Calculated properties

Task: estimate the PBEsol result for YScZnIn (P42/mmc).
Answer: V/N 22.0 A^3/atom

Q: What does r2SCAN+rVV10 give for SnCu2PS4F (P2_1)?
A: The V/N is 18.8 A^3/atom.